{"compound": "PdRu", "space_group": "P4/mmm, #123", "method": "DFT-PBE", "density of states within about 0.4 eV of the Fermi level [states/eV per atom]": 1.488}